Q: What does MACE-MPA-0 (machine-learned potential) give for orthorhombic Y5ScPt3Pd3 (#44)?
A: The unit cell volume is 503.0 Å³ and the number of atoms in the cell is 24.

Q: What does DFT-r2SCAN give for hexagonal CeAgGe (#186)?
A: The conventional cell volume is 138.9 Å³ and the number of formula units Z is 2.

Task: estimate the DFT-r2SCAN result for Sr2CaIr3 (P63/mmc).
Answer: conventional cell volume (Z = 2) 259.3 Å³ and volume per atom 21.61 Å³

Task: estimate the DFT-r2SCAN result for tetragonal titanium hydride.
Answer: volume of the conventional unit cell (6 atoms) 42.60 Å³ and volume per atom 7.099 Å³

Task: estimate the SevenNet-0 (machine-learned potential) result for monoclinic HfTiO4 (hafnium titanate) (#13).
Answer: unit cell volume (12 atoms) 155.9 Å³ and volume per atom 13.00 Å³

Task: estimate the HSE12 result for hexagonal Co3Zn (#187).
Answer: unit cell volume (4 atoms) 49.62 Å³ and volume per atom 12.41 Å³

Task: estimate the GFN1-xTB (tight binding) result for GaAl2P2As (P3m1).
Answer: cell volume (Z = 1) 131.7 Å³ and volume per atom 21.95 Å³

Q: What does DFT-r2SCAN give for orthorhombic TlAgMgCdSe4 (#17)?
A: The volume of the conventional unit cell (Z = 2) is 453.8 Å³.

Q: What does MACE-MPA-0 (machine-learned potential) give for hexagonal zinc sulfide?
A: The volume of the unit cell is 81.09 Å³ and the number of atoms in the cell is 4.

Task: estimate the DFT-PBEsol result for orthorhombic MgCdHf2O6 (#31).
Answer: unit cell volume 233.7 Å³, number of formula units Z 2 and volume per atom 11.69 Å³

Task: estimate the DFT-r2SCAN result for orthorhombic BaWF8 (#19).
Answer: unit cell volume 580.4 Å³, number of formula units Z 4 and volume per atom 14.51 Å³

Q: What does r²SCAN+U give for monoclinic Li3V4O8 (#12)?
A: The cell volume (30 atoms) is 285.3 Å³.

Task: estimate the DFT-r2SCAN result for A15 Cr3Ru (Pm-3n).
Answer: unit cell volume (Z = 2) 96.43 Å³ and volume per atom 12.05 Å³

Q: What does DFT-PBEsol give for KCaFe4P4 (P4/mmm)?
A: The cell volume is 156.0 Å³ and the number of formula units Z is 1.

Task: estimate the DFT-r2SCAN result for trigonal YAl2Si2 (#164).
Answer: volume of the conventional unit cell 100.1 Å³ and number of atoms in the cell 5

Q: What does PET-OMAD-S (machine-learned potential) give for trigonal Pt3Ag2Cu (#164)?
A: The unit cell volume is 89.36 Å³, the number of formula units Z is 1 and the volume per atom is 14.89 Å³.

Task: estimate the DFT-PBEsol result for L21 MnIr2Ga.
Answer: cell volume V 217.2 Å³, number of formula units Z 4 and volume per atom 13.58 Å³

Q: What does r²SCAN+rVV10 give for monoclinic CdAs2H6I2 (#12)?
A: The unit cell volume (Z = 2) is 445.1 Å³.

Q: What does DFT-PBE give for wurtzite cadmium sulfide?
A: The unit-cell volume (4 atoms) is 104.4 Å³.

Task: estimate the r²SCAN+rVV10 result for monoclinic PbThF6 (#11).
Answer: unit cell volume (Z = 2) 222.2 Å³

Q: What does DFT-PBE give for trigonal Mg2AsCl (#156)?
A: The unit cell volume (Z = 1) is 94.35 Å³.

Task: estimate the DFT (LDA) result for tetragonal Sr2TiSnO6 (#99).
Answer: unit cell volume 122.7 Å³ and number of formula units Z 1

Task: estimate the SevenNet-l3i5 (machine-learned potential) result for Sb2O5 (P21/c) (remark: doubtful).
Answer: cell volume V (Z = 4) 334.6 Å³

Q: What does DFT-PBEsol give for In2GaSbAs2 (P3m1)?
A: The volume of the conventional unit cell (Z = 1) is 172.3 Å³.

Task: estimate the MACE-MPA-0 (machine-learned potential) result for TaAlN2 (P3m1).
Answer: conventional cell volume 47.22 Å³ and number of atoms in the cell 4

Task: estimate the DFT-r2SCAN result for tetragonal Cu2ZnHfS4 (#121).
Answer: unit cell volume 315.5 Å³, number of formula units Z 2 and volume per atom 19.72 Å³

Q: What does DFT-r2SCAN give for orthorhombic LaAuAl (#44)?
A: The cell volume V is 284.0 Å³ and the number of formula units Z is 4.

Task: estimate the rMS-RPBEl result for TiB2 (R-3m).
Answer: unit cell volume (hexagonal axes) 170.0 Å³ and number of formula units Z 6

Task: estimate the DFT-PBE result for tetragonal Ba2CaMoO6 (#87).
Answer: volume of the unit cell (20 atoms) 301.8 Å³

Q: What does DFT-HSE06 give for monoclinic Mo2WMn6Si3 (#12)?
A: The volume of the unit cell (24 atoms) is 281.8 Å³.

Task: estimate the r²SCANh result for monoclinic Ga24GeSi5O48 (#10).
Answer: unit cell volume (Z = 1) 812.8 Å³

Task: estimate the MS-PBEl result for cubic Hf6GeSi (#200).
Answer: unit-cell volume 154.7 Å³ and number of formula units Z 1